Simulation summary

DFT-PBEsol run on rock-salt rubidium fluoride [Fm3̄m, cubic] finished: cell volume (Z = 4) = 176.0 Å³
MACE-MPA-0+D3(BJ) (machine-learned potential) run on Zn₃CdSeTe₃ [Cm, monoclinic] finished: volume of the unit cell = 457.4 Å³, number of formula units Z = 2
r2SCAN+rVV10 run on MnCo₃Se₄ [I4/mmm, tetragonal] finished: cell volume = 282.7 Å³, number of formula units Z = 2
PET-MAD-S 1.6 (machine-learned potential) run on Cu3Au-type Pt₃Zr finished: unit-cell volume (4 atoms) = 65.21 Å³
r2SCAN+rVV10 run on Ti₈N₅ [P4̄m2, tetragonal] finished: unit cell volume = 149.1 Å³, number of formula units Z = 1, volume per atom = 11.47 Å³
r2SCAN+U run on Ni2ScSnO6 [R3] finished: volume of the conventional unit cell (hexagonal axes, 30 atoms) = 321.3 Å³, volume per atom = 10.71 Å³
PET-OMAD-S (machine-learned potential) run on Zn₃Au₄Zr [P4/mmm, tetragonal] finished: unit-cell volume = 131.6 Å³, number of atoms in the cell = 8, volume per atom = 16.45 Å³
MACE-MPA-0+D3(BJ) (machine-learned potential) run on Sc₂Bi₂Se₃Te₃ [Cm, monoclinic] finished: volume of the unit cell = 534.4 Å³, number of formula units Z = 2
revPBE+D3(BJ) run on theta-aluminium oxide finished: cell volume V = 186.2 Å³, number of formula units Z = 4
HSEsol run on Mg₇CaTe₁₆O₄₀ [P222, orthorhombic] finished: cell volume (Z = 1) = 938.2 Å³
DFT-r2SCAN run on orthorhombic sodium perchlorate finished: cell volume V (24 atoms) = 316.8 Å³
DFT (LDA) run on HgPbCdMgSe₄ [I4̄, tetragonal] finished: volume of the conventional unit cell (16 atoms) = 475.2 Å³
DFT-PBEsol run on BaTiS3 [Pm-3m] finished: unit cell volume (Z = 1) = 107.6 Å³
PET-OMAD-S (machine-learned potential) run on CuAgCaSi₂ [F222, orthorhombic] finished: unit cell volume (20 atoms) = 343.3 Å³, volume per atom = 17.16 Å³
DFT-r2SCAN run on NaCuSe [P4/nmm] finished: conventional cell volume = 111.6 Å³, number of formula units Z = 2
DFT-r2SCAN run on TiPt₅Mg₃Sr₃O₁₈ [C2, monoclinic] finished: cell volume (60 atoms) = 838.2 Å³
DFT-PBEsol run on YNi2Si2 [I4/mmm] finished: unit cell volume (Z = 2) = 145.6 Å³, volume per atom = 14.56 Å³
DFT-HSE06 run on NiCdC₂O₆ [R3̄, rhombohedral] finished: unit-cell volume (hexagonal axes) = 307.8 Å³, number of formula units Z = 3, volume per atom = 10.26 Å³
DFT-r2SCAN run on InAgK₂Br₆ [Fm3̄m, cubic] finished: cell volume V (40 atoms) = 1310 Å³
BEEF-vdW run on AuSbSe [C2/m, monoclinic] finished: unit-cell volume (12 atoms) = 334.9 Å³
r2SCAN+rVV10 run on CrBrCl [Pmn2₁, orthorhombic] finished: volume of the conventional unit cell = 145.4 Å³, number of atoms in the cell = 6
DFT-r2SCAN run on Zn₁₂Au₇Sr₂ [P6̄, hexagonal] finished: conventional cell volume = 377.4 Å³, number of formula units Z = 1, volume per atom = 17.97 Å³
r2SCAN+rVV10 run on Hf₂Sb₃Te [Cm, monoclinic] finished: cell volume V (Z = 2) = 295.0 Å³, volume per atom = 24.58 Å³
DFT-PBEsol run on Tl₄Br₃Cl [Pm3̄m, cubic] finished: unit-cell volume = 275.0 Å³, number of formula units Z = 1, volume per atom = 34.37 Å³
PET-OMAD-S (machine-learned potential) run on Sn₃Ag₆AuCu₂ [C2/m, monoclinic] finished: unit cell volume = 415.4 Å³, number of atoms in the cell = 24
DFT (LDA) run on InPtTi [P6₃/mmc, hexagonal] finished: unit cell volume (6 atoms) = 99.41 Å³, volume per atom = 16.57 Å³
DFT-r2SCAN run on GaMnSi [P4/mmm, tetragonal] finished: unit cell volume (Z = 2) = 83.40 Å³, volume per atom = 13.90 Å³
PET-MAD-S 1.6 (machine-learned potential) run on ZnMgSe₂ [Pmc2₁, orthorhombic] finished: cell volume = 196.3 Å³, number of formula units Z = 2
DFT-r2SCAN run on WRu [Pmma] finished: volume of the unit cell = 59.13 Å³, number of atoms in the cell = 4
PET-OMAD-S (machine-learned potential) run on AuLi₃ [Fm3̄m, cubic] finished: cell volume V = 239.9 Å³, number of formula units Z = 4
DFT-r2SCAN run on PtGa2Al [Cmcm] finished: unit cell volume (16 atoms) = 262.1 Å³
DFT-PBEsol run on Ir₇Nb₅ [Pmm2, orthorhombic] finished: volume of the conventional unit cell (12 atoms) = 183.6 Å³, volume per atom = 15.30 Å³